First-principles data

According to SG4, Ti2Ta5 (I4/mmm) (-2.4% biaxial strain in the (100) plane) has an atomic volume of 17.1 A^3/atom.

At the DFT (r2SCAN) level, Nb3TeS (P2_1/m, no. 11) shows a number of electrons in occupied 4d states per Nb atom of 4.3, a mean energy of the filled niobium 4d states measured from the Fermi level of -2.55 eV, a number of electrons in occupied 5s states per Te atom of 1.7, a mean energy of the filled tellurium 5s states measured from the Fermi level of -12.77 eV, a number of electrons in occupied 5p states per Te atom of 4.1 and a mean energy of the filled tellurium 5p states measured from the Fermi level of -4.53 eV.

According to r2SCAN+rVV10 shifted to the HSE06 gap, HoPmRb2S4 (P2/m, no. 10) has a refractive index at 589 nm normal to the ab plane of 2.18, a refractive index nb at 589 nm of 2.30 and an index of refraction for a-polarized light (589 nm) of 2.30.

According to r2SCAN+rVV10, In2ZnF4 (P2_1/m, no. 11) has an effective mass of holes in the b direction of 0.15 m_0, a m* of holes at 12° from the c-axis of 0.45 m_0 and a hole eff. mass (12° from bc-plane normal) of 0.85 m_0.

According to r2SCAN+rVV10, the Hf-terminated HfB2(0001)/Y(0001) interface has a separation work of 3.19 J m⁻², a work of adhesion (capped at twice the metal surface energy) of 2.42 J m⁻², a Young's contact angle of 0 degrees and an interfacial separation of 2.92 Å.

According to DFT (r2SCAN), CuFeSb2O6 (R3, no. 146) (remark: doubtful: the cells may be in different spin or electronic states, so their differences needn't come from the stated change) has a reflectivity at 589 nm of 18.11 %, a refractive index n (λ = 589 nm) of 2.446, an optical extinction coefficient at a wavelength of 589 nm of 0.271, a refractive index n (λ = 193 nm) of 1.914 and an optical extinction coefficient at a wavelength of 193 nm of 1.078.

According to DFT (r2SCAN), Li4BeF6 (Cc) has an enthalpy of formation of -3.23 eV per atom.

According to DFT (r2SCAN), the (010) surface of YMgCu10 (Pmmm) has a surface energy σ of 1.52 J m⁻².

According to DFT (r2SCAN), FeTm2C4 (Ibam, no. 72) has an enthalpy of formation of -0.40 eV per atom.

At the r2SCAN+rVV10 level, silicon monotelluride (SiTe) (Cm, no. 8) shows an E_above_hull of 113 meV atom⁻¹, a cohesive energy Ec of 3.63 eV per atom, a crystallographic density Dx of 4.21 g/cm3 and a ΔEf with SOC of 0.037 eV per atom.

According to r2SCAN+rVV10, BiAl2P (I-42d, no. 122) (at 300 K) has a κL along a in a single 100 nm grain of 5.5 W m⁻¹ K⁻¹, an intragranular κ_lat along the b axis (grain size 100 nm) of 5.5 W m⁻¹ K⁻¹ and a κL along c in a single 100 nm grain of 4.8 W m⁻¹ K⁻¹.

At the r2SCAN+rVV10 with HSE06 band edges level, Te_Zn in ordered Cd0.75Zn0.25Te (I-42m, no. 121) (in the growth that favours it most) (remark: further charges may be stable) shows a formation energy in the +2 charge state with the Fermi level at the valence band maximum of 0.95 eV, a formation energy in the +1 charge state with the Fermi level at the valence band maximum of 1.08 eV, a formation energy in the 0 charge state with the Fermi level at the valence band maximum of 1.57 eV, a formation energy in the -1 charge state with the Fermi level at the valence band maximum of 2.90 eV and a formation energy in the -2 charge state with the Fermi level at the valence band maximum of 4.14 eV.